Computed values

FeRuSrP₂ [I4̄m2] by MS-B86bl -> formation energy -0.76 eV per atom
Zr6N [P-31m] by DFT (r2SCAN) -> formation energy -0.57 eV per atom
ordered HgS₀.₆₂₅Te₀.₃₇₅ [P3m1] by DFT (LDA) (remark: doubtful: it includes the strain energy of another functional's geometry) -> formation energy -0.16 eV per atom
Y3CuSe2 [C2/m] by DFT (r2SCAN) -> formation energy -1.41 eV per atom